Simulation summary

Crystal & Space group & Method & Hull distance [meV per atom] & E_coh per atom [eV atom⁻¹] & Electronic DOS g(E_F) [per eV per atom] & Bare Sommerfeld coefficient [mJ/(mol K²)] & Density [g cm⁻³] & Formation energy with SOC [eV atom⁻¹] \\
\hline
Sc2SbSe & Pmmn & DFT-r2SCAN & 33 & 4.74 & 0.44 & 4.12 & 5.16 & -1.460 \\
ordered Ta0.5Nb1.5Ru & Cmmm, no. 65 & DFT-r2SCAN & 62 & 6.89 & 0.45 & 3.15 & 11.16 & -0.251 \\